Calculated properties

Zr4IrSi4 (C2/m), compare: mixture | LDA against the same mixture relaxed again | formation energy with respect to competing phases (LDA): 8 meV/atom
MnCu6Zn5 (Immm, No. 71) | r2SCAN | partial DOS of Mn 3d states at EF per eV and Mn atom: 0.41 | partial DOS of Cu 3d states at EF per eV and Cu atom: 0.066 | partial DOS of Zn 3d states at EF per eV and Zn atom: 0.007
MgNi2F6 (P-31m, No. 162) | r²SCAN+U | calculated direct band gap: 5.31 eV
CaBaTi2O6 (Amm2, No. 38) | r2SCAN (remark: doubtful) | mh* (harmonic average over directions): 1.319 m0
PbSnZnSe3 (P3m1) | HSE06 | ρ: 5.292 g cm⁻³ | mean distance to the closest neighbouring atom: 2.664 Å | lattice parameter a: 4.050 Å | c lattice constant: 13.88 Å | ⟨d⟩ from the Sn site to its 4 NNs: 2.996 Å
rhombohedral gallium oxide (0001) with a face-centered cubic silver(111) overlayer | r²SCAN+rVV10 with HSE06 band edges (remark: this method failed a lab check: a barrier's change between two metals on one substrate) | n-type Schottky barrier height: 1.75 eV | p-type Schottky barrier height: 2.88 eV
CsNa2PuCl6 (R3) | r²SCAN+U | E_hull: 38 meV/atom | ρ: 3.48 g cm⁻³
rhombohedral neodymium aluminate (0001) with a hexagonal neodymium(0001) overlayer | r²SCAN+rVV10 (remark: this method failed a lab check: work of separation) | ideal work of separation: 2.14 J m-2
LuSe5 (Cmcm, No. 63), (010) in-plane biaxial strain of -3% | rev-vdW-DF2 | density of electronic states g(E) within roughly 0.4 eV on either side of the Fermi level: 0.418 states/eV per atom | E(ε) − E(0): 16.65 meV/atom | average in-plane stress (tensile positive): -3.627 GPa
Cr3Mn3Ni16Si7 (R3m, No. 160) | r2SCAN | partial DOS of Cr 3d states at EF per eV and Cr atom: 0.62 | partial DOS of Mn 3d states at EF per eV and Mn atom: 0.29 | partial DOS of Ni 3d states at EF per eV and Ni atom: 0.57 | partial DOS of Si 3p states at EF per eV and Si atom: 0.34
HfCd (P4/nmm, No. 129) | r2SCAN | Bader volume averaged over Hf sites: 19.7 Å³ | Bader volume averaged over Cd sites: 22.6 Å³
Sc2OsIr (Fm-3m) | r2SCAN | imaginary part of the interband dielectric function at 0.5 eV: 4.3 | imaginary part of the interband dielectric function at 0.75 eV: 2.1 | imaginary part of the interband dielectric function at 1 eV: 1.5 | imaginary part of the interband dielectric function at 1.25 eV: 2.7 | imaginary part of the interband dielectric function at 1.5 eV: 14 | imaginary part of the interband dielectric function at 2 eV: 15
HfZrZn2Ga2 (P-3m1) | r2SCAN | Ga 4s orbital occupancy per atom: 1.2 | normalized first moment of the occupied Ga 4s projected density of states about EF: -7.38 eV | Ga 4p orbital occupancy per atom: 2.9 | normalized first moment of the occupied Ga 4p projected density of states about EF: -3.12 eV
MgHfPt4Ga2 (Amm2, No. 38) | MACE-MPA-0 (machine-learned potential) | heat of formation: -0.83 eV atom⁻¹
Rb2NaHoF6 (I4/m), O on F's site, site 4e at 0 0 0.26, in the growth that favours it most | r²SCAN with HSE06 band edges | formation energy at the VBM for charge state +2: -1.07 eV | formation energy at the VBM for charge state +1: -0.33 eV | formation energy at the VBM for charge state 0: 1.71 eV | formation energy at the VBM for charge state -1: 6.42 eV
Ti3AuC2 MAX phase | r2SCAN | partial DOS of Ti 3d states at EF per eV and Ti atom: 0.84 | partial DOS of Au 5d states at EF per eV and Au atom: 0.095 | partial DOS of C 2p states at EF per eV and C atom: 0.093
β-tin (I4_1/amd, No. 141), (100) in-plane biaxial strain of +0.8% | LDA (remark: without LO-TO splitting) | highest optical phonon frequency at Γ: 129 cm^-1; vs lab value: Sn (β-Sn, I41/amd): highest zone-centre phonon 126.6 cm⁻¹ (Γ5 mode, zero-pressure value of fit to pressure data, Raman spectroscopy)
NdCoAl4 (Pmma, No. 51) | r2SCAN | plasma frequency ωp: 1.99 eV | root-mean-square Fermi velocity: 3.27 ×10⁵ m/s | product of resistivity and mean free path: 47.6 ×10⁻¹⁶ Ω m² | minimum plasma frequency: 1.83 eV | maximum plasma energy ħω_p: 2.07 eV | electrical resistivity times electron mean free path (ρ·λ) for transport along the best axis: 43.0 ×10⁻¹⁶ Ω m²
MoTi3C2Si2 (Pmm2, No. 25) | optB86b-vdW (remark: doubtful: it includes the strain energy of another functional's geometry) | heat of formation: -0.28 eV atom⁻¹
BeSc2Te4 (Pnma, No. 62) | HSE06 with spin-orbit coupling | calculated VBM–CBM gap: 0.90 eV
BaSrMgBi2 (Cmc2_1, No. 36), for T = 600 K | r²SCAN+rVV10 | κL ∥ a (within one 100 nm grain): 0.84 W/(m·K) | lattice thermal conductivity κL of an individual 100 nm crystallite along the b axis: 0.54 W/(m·K) | lattice thermal conductivity κL of an individual 100 nm crystallite along the c axis: 0.49 W/(m·K)
Sc2Ga2Al (Fdd2, No. 43) | r2SCAN | 400–700 nm absorption cross section per volume of a sphere in water in the small-particle limit: 18 μm²/μm³ | 700–1350 nm absorption cross section per volume of a sphere in water in the small-particle limit: 5.0 μm²/μm³
LaCuSn (P6_3/mmc, No. 194) | r²SCAN + SOC (remark: The undoped crystal's own electrons and holes change the coefficient by 10 μV/K or more up to 10²⁰ per cm³ at 300 K, up to 10²¹ at 600 K and up to 10²¹ at 900 K, and the second set's often at heavier doping and lower temperature too. Those values, of which some even have their sign reversed, hang on the overlap, and on giving electrons and holes the same relaxation time. r2SCAN can close a real gap. HSE06 gives these bands no gap) | undoped electrical conductivity over relaxation time along the a axis at 300 K: 100 ×10¹⁸ per Ω m s | undoped electrical conductivity over relaxation time along the a axis at 600 K: 100 ×10¹⁸ per Ω m s | undoped electrical conductivity over relaxation time along the a axis at 900 K: 100 ×10¹⁸ per Ω m s | undoped conductivity σ along lattice vector c divided by scattering time τ at 300 K: 27 ×10¹⁸ per Ω m s | undoped conductivity σ along lattice vector c divided by scattering time τ at 600 K: 29 ×10¹⁸ per Ω m s | undoped conductivity σ along lattice vector c divided by scattering time τ at 900 K: 35 ×10¹⁸ per Ω m s
ordered Ge0.5Si3.5C (R3m, No. 160) | SevenNet-0 (machine-learned potential) | Hill-averaged shear modulus GH: 43.81 GPa | polycrystalline Young's modulus (Hill): 115.1 GPa | elastic stiffness c11: 138.7 GPa | elastic stiffness c12: 59.78 GPa | elastic stiffness c13: 85.26 GPa | elastic stiffness c33: 228.2 GPa
monoclinic bismuth disulfide (10-1)/orthorhombic tetraindium triselenide (010) interface | r²SCAN+rVV10 with HSE06 band edges | barrier height for holes going from BiS2 to In4Se3: -0.923 eV | barrier height for electrons going from In4Se3 to BiS2: -0.120 eV
Ac4AgO7 (C2/m) | r2SCAN | heat of formation: -3.07 eV atom⁻¹
sodium octahydrotriborate (Pmn2_1, No. 31) | r²SCAN+rVV10 | sodium phonon band centre: 118 cm^-1 | boron phonon band centre: 616 cm^-1 | hydrogen phonon band centre: 1362 cm^-1
AgCuSb (F-43m, No. 216), (001) in-plane biaxial strain of -3% | BEEF-vdW | density of electronic states g(E) within roughly 0.2 eV on either side of the Fermi level: 0.368 states/eV per atom | ⟨vF⟩: 9.004 10⁵ m/s | average in-plane stress (tensile positive): -2.167 GPa
ordered Mg0.8Zn0.2Y (P4/mmm, No. 123), substitutional Ca on the Y site (site 2 of 3), dopant: Ca, 5% | r2SCAN | lattice parameter a: 3.741 Å | c lattice constant: 19.15 Å | average distance from the dopant site to its 14 nearest neighbors: 3.544 Å | per-atom volume change ΔV/V0: 0.474 %
CeAg2Si2 (103) surface (I4/mmm, No. 139) | r2SCAN | specific surface energy: 1.16 J m-2
Na2SeI6 (Fddd, No. 70) | diffusion Monte Carlo on cohesion (with LDA's fixed nodes, against r²SCAN+rVV10) | change in cohesive energy on going from DFT to diffusion QMC: -0.16 eV atom⁻¹
Nb12RuAu3 (Pmmm, No. 47) | r2SCAN | atomic volume: 17.6 Å3/atom